First-principles data

RaS2SeV (space group Amm2, No. 38)
functional: r²SCAN+rVV10
energy above hull: 25 meV/atom
cohesive energy: 4.67 eV/atom
states at Fermi level: 0.43 per eV per atom
unenhanced Sommerfeld coefficient: 5.10 mJ/(mol K²)
density: 5.83 g/cm³
formation energy with spin-orbit coupling: -1.576 eV/atom

C14 GdRu2
functional: DFT-r2SCAN
energy above hull: 0.0 meV/atom
cohesive energy: 5.79 eV/atom
states at Fermi level: 0.97 per eV per atom
unenhanced Sommerfeld coefficient: 6.84 mJ/(mol K²)
density: 11.11 g/cm³

Nd4RhBr5 (neodymium rhodium bromide) (space group C2/m, No. 12)
functional: r²SCAN+rVV10
energy above hull: 23 meV/atom
states at Fermi level: 0.44 per eV per atom
unenhanced Sommerfeld coefficient: 10.4 mJ/(mol K²)
density: 5.66 g/cm³

Ba2Pd4AuSb3 (barium palladium gold antimonide) (space group P-4m2, No. 115)
functional: DFT-r2SCAN
energy above hull: 15 meV/atom
cohesive energy: 3.96 eV/atom
states at Fermi level: 0.46 per eV per atom
unenhanced Sommerfeld coefficient: 10.8 mJ/(mol K²)
density: 8.75 g/cm³
formation energy with spin-orbit coupling: -0.798 eV/atom

CuPuRbSeTe2 (space group P2_1/m, No. 11)
functional: r²SCAN+rVV10
energy above hull: 27 meV/atom
cohesive energy: 3.83 eV/atom
states at Fermi level: 0.40 per eV per atom
unenhanced Sommerfeld coefficient: 5.70 mJ/(mol K²)
density: 6.25 g/cm³
formation energy with spin-orbit coupling: -1.105 eV/atom

NbNi2Se2Te (space group P2_1/m, No. 11)
functional: r²SCAN+rVV10
energy above hull: 25 meV/atom
cohesive energy: 4.65 eV/atom
states at Fermi level: 0.49 per eV per atom
unenhanced Sommerfeld coefficient: 6.90 mJ/(mol K²)
density: 6.52 g/cm³
formation energy with spin-orbit coupling: -0.567 eV/atom

Mg11Ni4In9 intermetallic (space group Cmmm, No. 65)
functional: DFT-r2SCAN
energy above hull: 40 meV/atom
cohesive energy: 2.59 eV/atom
states at Fermi level: 0.39 per eV per atom
unenhanced Sommerfeld coefficient: 22.1 mJ/(mol K²)
density: 5.31 g/cm³

Ra2YbSnO6 (radium ytterbium tin oxide) (space group Fm-3m, No. 225)
functional: DFT-r2SCAN
energy above hull: 3 meV/atom
cohesive energy: 5.15 eV/atom
states at Fermi level: 0.30 per eV per atom
unenhanced Sommerfeld coefficient: 7.0 mJ/(mol K²)
density: 9.08 g/cm³
formation energy with spin-orbit coupling: -2.640 eV/atom

MnFeSb6 (manganese iron antimonide) (space group C2/m, No. 12)
functional: r²SCAN+rVV10
energy above hull: 36 meV/atom
cohesive energy: 3.17 eV/atom
states at Fermi level: 0.016 per eV per atom
unenhanced Sommerfeld coefficient: 0.32 mJ/(mol K²)
density: 7.06 g/cm³
formation energy with spin-orbit coupling: -0.021 eV/atom

NiIBr4 (space group C2/c)
functional: r²SCAN+U+rVV10
energy above hull: 115 meV/atom
states at Fermi level: 0.31 per eV per atom
unenhanced Sommerfeld coefficient: 4.38 mJ/(mol K²)
density: 4.53 g/cm³
formation energy with spin-orbit coupling: -0.251 eV/atom

Mg2MoGa3 intermetallic (space group Cmcm, No. 63)
functional: DFT-r2SCAN
energy above hull: 0.0 meV/atom
cohesive energy: 3.15 eV/atom
states at Fermi level: 0.21 per eV per atom
unenhanced Sommerfeld coefficient: 3.00 mJ/(mol K²)
density: 5.61 g/cm³

YAg2SnS4 (yttrium silver tin sulfide) (space group I-4m2, No. 119)
functional: DFT-r2SCAN
energy above hull: 50 meV/atom
cohesive energy: 4.04 eV/atom
states at Fermi level: 0.24 per eV per atom
unenhanced Sommerfeld coefficient: 4.56 mJ/(mol K²)
density: 5.39 g/cm³
formation energy with spin-orbit coupling: -0.914 eV/atom